{"formula": "CuAu-ordered AgInS2", "experimental value": "AgInS2 (chalcopyrite, I-42d): band gap = 1.9 eV", "xc": "GW (G₀W₀@HSE06)", "computed lowest direct band-gap energy E_dir [eV]": 1.556}
{"formula": "Ca2Au4Al3Sn", "sg": "P-4m2", "xc": "r²SCAN", "ħω_p (intraband, unscreened) [eV]": 5.19, "smallest principal Drude plasma energy ħω_p [eV]": 3.50, "ħω of the lowest plasmon [eV]": 11.22, "plasmonic figure of merit −ε′/ε″ at 633 nm": 0.47, "solar absorptance at zero transmittance [%]": 30, "daylight transmittance of a 10 nm film [%]": 27}
{"formula": "CaRh2B2N", "sg": "I4/mmm", "xc": "r²SCAN", "R(450 nm) [%]": 46, "R(550 nm) [%]": 47, "R(633 nm) [%]": 56, "R(650 nm) [%]": 56}
{"formula": "BaO", "sg": "P6_3/mmc", "case": "hexagonal wurtzite as starting point", "xc": "GGA-PBEsol", "atomic volume [Å³ per atom]": 24}
{"formula": "Rb2OsOCl5", "sg": "I4mm", "xc": "r2SCAN+rVV10", "ΔE_hull [meV/atom]": 40, "crystal binding energy relative to isolated atoms [eV atom⁻¹]": 3.68, "ρ [g/cc]": 3.99, "DFT+SOC formation energy [eV atom⁻¹]": -1.503}
{"formula": "Ba3Ca2Sb3", "sg": "P6_3/mcm", "xc": "HSE", "computed band gap E_g [eV]": 0.1}
{"formula": "BeAl2SiN4", "sg": "I-42m", "case": "B_Si defect", "xc": "r2SCAN with HSE06 band edges", "remark": "further charges may be stable", "ε(0/2+) − E_v [eV]": 0.88, "E_c − ε(0/2+) [eV]": 3.81, "ε(-/0) − E_v [eV]": 1.77, "E_c − ε(-/0) [eV]": 2.92}
{"formula": "Tl2Pb2Te3", "sg": "C2/m", "xc": "r2SCAN shifted to the HSE06 gap + spin-orbit coupling", "static index of refraction (electronic only)": 4.52, "ion-clamped dielectric constant": 20.4, "n(589 nm)": 4.67, "zero-frequency electronic birefringence Δn(0)": 0.656, "Δn at 589 nm": 0.910, "energy at which direct absorption first reaches 1 per micrometre [eV]": 0.82}
{"formula": "Ni5Cu2Zn", "sg": "I4/mmm", "xc": "r²SCAN", "V_zz(Cu) [×10²¹ V/m²]": -0.45, "Cu-site field-gradient asymmetry parameter": 0.00, "Cu quadrupolar coupling constant C_Q (absolute value) [MHz]": 2.39, "Cu NQR frequency ν_NQR (highest line) [MHz]": 1.19, "V_zz(Zn) [×10²¹ V/m²]": -0.53, "Zn-site field-gradient asymmetry parameter": 0.00}
{"formula": "C3H8N10O4", "sg": "P-1", "xc": "r2SCAN+rVV10", "hole effective mass at 3° from [110] [mₑ]": 4.3, "hole effective mass at 19° from [1−1−1] [mₑ]": 48}
{"formula": "Y3AgAl3Si2", "sg": "P-62m", "xc": "r²SCAN", "R(450 nm) [%]": 55, "R(550 nm) [%]": 52, "R(633 nm) [%]": 55, "R(650 nm) [%]": 55}
{"formula": "Cd3PI3", "sg": "Pm", "xc": "DFT-LDA", "atomic volume [Å³ per atom]": 33}